{"formula": "Sn3PtS7Te", "sg": "R3m", "xc": "MACE-MPA-0 (machine-learned potential)", "unit-cell volume (hexagonal axes, 36 atoms) [Å³]": 892.2}
{"formula": "Ti2TaNbO8", "sg": "Pm", "xc": "PET-OMat-S (machine-learned potential)", "unit-cell volume [Å³]": 138.4, "number of formula units Z": 1, "volume per atom [Å³]": 11.54}
{"formula": "Ru3Cu4Al3", "sg": "Pm", "xc": "r²SCAN", "unit-cell volume (10 atoms) [Å³]": 128.5}
{"formula": "LaRuSi2", "sg": "Cmcm", "xc": "HSE12s", "unit-cell volume (16 atoms) [Å³]": 302.3}
{"formula": "InAl2B2Sb4P", "sg": "Imm2", "xc": "GGA-PBEsol", "unit-cell volume (20 atoms) [Å³]": 469.1, "volume per atom [Å³]": 23.45}
{"formula": "SrCaGe4O10", "sg": "P1", "xc": "GGA-PBEsol", "unit-cell volume [Å³]": 187.9, "number of formula units Z": 1}
{"formula": "TaNi2", "sg": "I4/mmm", "xc": "PET-OMat-S (machine-learned potential)", "unit-cell volume [Å³]": 79.16, "number of formula units Z": 2}
{"formula": "Mg5O4Te", "sg": "Cmcm", "xc": "r²SCAN", "unit-cell volume (40 atoms) [Å³]": 592.4}
{"formula": "KInTe2", "sg": "I4/mcm", "xc": "GGA-PBEsol", "unit-cell volume [Å³]": 533.1, "number of atoms in the cell": 16, "volume per atom [Å³]": 33.32}
{"formula": "BaIrCl6", "sg": "R-3m", "xc": "SevenNet-0 (machine-learned potential)", "unit-cell volume (hexagonal axes, 24 atoms) [Å³]": 645.5, "volume per atom [Å³]": 26.90}
{"formula": "TaPd8", "sg": "I4/mmm", "xc": "GGA-PBEsol", "unit-cell volume (Z = 2) [Å³]": 264.7}
{"formula": "Ag2TlAlS4", "sg": "I-4", "xc": "LDA", "unit-cell volume [Å³]": 358.4, "number of atoms in the cell": 16, "volume per atom [Å³]": 22.40}
{"formula": "Ba2AlSi3", "sg": "Imm2", "xc": "PET-OMat-S (machine-learned potential)", "unit-cell volume (Z = 2) [Å³]": 317.8, "volume per atom [Å³]": 26.49}
{"formula": "Sn5Sb2Te8", "sg": "R-3m", "xc": "r2SCAN+rVV10", "unit-cell volume (hexagonal axes) [Å³]": 1456, "number of atoms in the cell": 45, "volume per atom [Å³]": 32.35}
{"formula": "wurtzite AlAs", "sg": "P63mc", "xc": "r2SCAN+rVV10", "unit-cell volume [Å³]": 90.92, "number of formula units Z": 2}
{"formula": "TiRuCo2Si5", "sg": "P3m1", "xc": "PET-OMat-S (machine-learned potential)", "unit-cell volume [Å³]": 127.9, "number of atoms in the cell": 9}